{"formula": "Ag2ZnSiTe4", "sg": "I-4, no. 82", "case": "lithium dopant on a zinc site, in the growth that favours it most", "xc": "r2SCAN+rVV10 with HSE06 band edges", "E_form (EF at midgap) [eV]": -0.06}